{"compound": "Cd3In3As2PSe3", "space_group": "Cm", "system": "carriers: electrons", "method": "HSE06 with spin-orbit coupling where it matters, at 300 K", "HSE06 electron DOS mass [m0]": 0.07}